Simulation summary

1. YAg2Al3 (space group #191): LDA (VWN) theoretical band gap 0.00 eV
2. VRh (space group #65), -0.75% strain applied along the [010] axis: PBEsol theoretical band gap 0.00 eV
3. Pd4Si (space group #43): r2SCAN theoretical band gap 0.00 eV
4. KPbTa2O6 (space group #225), +1% strain applied along the [110] axis: WC theoretical band gap 0.00 eV
5. NiZr4(PO4)6 (space group #7): HSE06 theoretical band gap 4.70 eV
6. PbH4 (space group #15), at 1 GPa: GW (G0W0 from r2SCAN) theoretical band gap 6.27 eV
7. GdAlCO (space group #166): HSE06 theoretical band gap 0.77 eV
8. OsTlBr6 (space group #166): HSE06 theoretical band gap 1.43 eV
9. LiAgS (space group #216): HSEsol theoretical band gap 1.49 eV
10. La2CrVS6 (space group P21/c): HSE06 theoretical band gap 1.73 eV
11. ordered Hf0.5Zr0.5Cl4 (space group #5): HSE06 theoretical band gap 4.47 eV
12. In3BN2As2 (space group #8): MS1 theoretical band gap 0.00 eV
13. C8H7SbO2 (space group P21): HSEsol theoretical band gap 3.13 eV
14. RuAsTe (space group #14): QSGW theoretical band gap 1.34 eV
15. SrAg2GeS2Se2 (space group #1): B3LYP theoretical band gap 1.51 eV
16. K4InBr4Cl (space group #87): HSE06 theoretical band gap 3.86 eV
17. Ga2SSe2 (space group Imm2), +2% biaxial strain in the (001) plane: LDA theoretical band gap 1.10 eV
18. WTe2 (space group P-6m2): HSE06 theoretical band gap 1.45 eV; vs experiment: WTe2 (1T', 6-layer polytype): band gap = 0.06 eV (quantum spin Hall monolayer on bilayer graphene/6H-SiC, scanning tunneling spectroscopy)
19. AgRhO3 (space group #51): HSE06 theoretical band gap 0.00 eV
20. ordered Ge0.875Si0.125 (space group #115), (001)-plane biaxial strain: -0.8%: r2SCAN theoretical band gap 0.48 eV
21. Ba2CuZnGe2 (space group #187): HSE06 theoretical band gap 0.00 eV
22. In2GeSe4 (space group C2/m): HSE06 theoretical band gap 0.55 eV
23. Ti2PdSi2 (space group P4/mbm), (100) surface, 9.3 Å film: HSE06 theoretical band gap 0.00 eV
24. Cs2AuAs (space group #63), at 4 GPa: HISS+SOC theoretical band gap 1.25 eV
25. ScAgTe2 (space group #160): MS2 theoretical band gap 0.51 eV
26. BeCdGe2As4 (space group #82), -1% strain applied along the [001] axis: r2SCAN theoretical band gap 0.66 eV
27. ReAlSn (space group #129): LDA (remark: doubtful: the gap is so narrow that the bands may be crossed or inverted) theoretical band gap 0.03 eV
28. Cu2AlInO4 (space group R-3m): HSE06 theoretical band gap 1.98 eV
29. ScPd6Sb (space group P4/mmm): r2SCAN theoretical band gap 0.00 eV
30. AgMo3O10 (space group #13): r2SCAN+U theoretical band gap 0.60 eV
31. ordered HgSn0.5Si0.5P2 (space group #82): PBE0 theoretical band gap 1.82 eV
32. Ag2ZnIn (space group #63): HSE06 theoretical band gap 0.00 eV